Within r2SCAN meta-GGA, orthorhombic V$_{12}$FeCo$_3$ in Pmmm is found to have an E_above_hull of 0.0 meV per atom, a cohesive energy per atom of 4.82 eV/atom, a total density of states (TDOS) at E$_F$ of 0.52 per eV per atom, a band-structure Sommerfeld coefficient γ$_{band}$ of 19.7 mJ/(mol K²) and a calculated density of 7.11 g/cc. orthorhombic Sc$_2$HfIr in Cmcm was studied in r2SCAN meta-GGA, where its E_above_hull equals 109 meV per atom, its cohesive energy per atom equals 5.96 eV/atom, its total density of states (TDOS) at E$_F$ equals 0.79 per eV per atom, its band-structure Sommerfeld coefficient γ$_{band}$ equals 7.48 mJ/(mol K²), its calculated density equals 9.12 g/cc and its formation enthalpy with spin-orbit coupling equals -0.571 eV/atom. Within r2SCAN meta-GGA, orthorhombic Mg$_3$Ir$_4$Ga$_4$ in Immm is found to have an E_above_hull of 86 meV per atom, a cohesive energy per atom of 4.53 eV/atom, a total density of states (TDOS) at E$_F$ of 0.33 per eV per atom, a band-structure Sommerfeld coefficient γ$_{band}$ of 8.6 mJ/(mol K²), a calculated density of 10.59 g/cc and a formation enthalpy with spin-orbit coupling of -0.421 eV/atom. tetragonal Sr$_2$Pd$_3$Ga$_4$Al in P$\bar{4}$m2 was studied in r2SCAN meta-GGA, where its E_above_hull equals 81 meV per atom, its cohesive energy per atom equals 3.75 eV/atom, its total density of states (TDOS) at E$_F$ equals 0.53 per eV per atom, its band-structure Sommerfeld coefficient γ$_{band}$ equals 12.6 mJ/(mol K²) and its calculated density equals 6.60 g/cc. Within r2SCAN+rVV10, monoclinic Co$_2$PdSe$_6$ in C2/m is found to have an E_above_hull of 72 meV per atom, a cohesive energy per atom of 3.68 eV/atom, a total density of states (TDOS) at E$_F$ of 0.33 per eV per atom, a band-structure Sommerfeld coefficient γ$_{band}$ of 7.02 mJ/(mol K²) and a calculated density of 6.54 g/cc. Within r2SCAN meta-GGA, MgPt3B in C2 is found to have an E_above_hull of 29 meV per atom, a cohesive energy per atom of 5.59 eV/atom, a total density of states (TDOS) at E$_F$ of 0.27 per eV per atom, a band-structure Sommerfeld coefficient γ$_{band}$ of 3.15 mJ/(mol K²), a calculated density of 14.67 g/cc and a formation enthalpy with spin-orbit coupling of -0.566 eV/atom. Within r2SCAN meta-GGA, orthorhombic Sr$_6$Pt$_2$In in Immm is found to have an E_above_hull of 51 meV per atom, a cohesive energy per atom of 3.31 eV/atom, a total density of states (TDOS) at E$_F$ of 0.59 per eV per atom, a band-structure Sommerfeld coefficient γ$_{band}$ of 12.51 mJ/(mol K²), a calculated density of 5.49 g/cc and a formation enthalpy with spin-orbit coupling of -0.561 eV/atom. Within r2SCAN meta-GGA, MgZr2Ir3 in P4/mmm is found to have an E_above_hull of 84 meV per atom, a cohesive energy per atom of 6.54 eV/atom, a total density of states (TDOS) at E$_F$ of 0.52 per eV per atom, a band-structure Sommerfeld coefficient γ$_{band}$ of 7.32 mJ/(mol K²), a calculated density of 12.81 g/cc and a formation enthalpy with spin-orbit coupling of -0.782 eV/atom. Within r2SCAN+rVV10, Cr3RhTe8 in R-3m is found to have an E_above_hull of 67 meV per atom, a cohesive energy per atom of 3.44 eV/atom, a total density of states (TDOS) at E$_F$ of 0.44 per eV per atom, a band-structure Sommerfeld coefficient γ$_{band}$ of 12.5 mJ/(mol K²), a calculated density of 6.75 g/cc and a formation enthalpy with spin-orbit coupling of -0.347 eV/atom. Within r2SCAN meta-GGA, monoclinic K$_2$Ni$_2$NpSe$_4$ in C2/m is found to have an E_above_hull of 34 meV per atom, a cohesive energy per atom of 4.00 eV/atom, a total density of states (TDOS) at E$_F$ of 0.32 per eV per atom, a band-structure Sommerfeld coefficient γ$_{band}$ of 6.75 mJ/(mol K²), a calculated density of 5.53 g/cc and a formation enthalpy with spin-orbit coupling of -1.151 eV/atom. monoclinic Y$_2$Zn$_6$Al in C2/m was studied in r2SCAN meta-GGA, where its E_above_hull equals 46 meV per atom, its cohesive energy per atom equals 2.66 eV/atom, its total density of states (TDOS) at E$_F$ equals 0.43 per eV per atom, its band-structure Sommerfeld coefficient γ$_{band}$ equals 9.09 mJ/(mol K²) and its calculated density equals 6.19 g/cc. Within r2SCAN meta-GGA, ScMg3Zn8 in P3m1 is found to have an E_above_hull of 0.0 meV per atom, a cohesive energy per atom of 1.98 eV/atom, a total density of states (TDOS) at E$_F$ of 0.31 per eV per atom, a band-structure Sommerfeld coefficient γ$_{band}$ of 8.8 mJ/(mol K²) and a calculated density of 5.50 g/cc.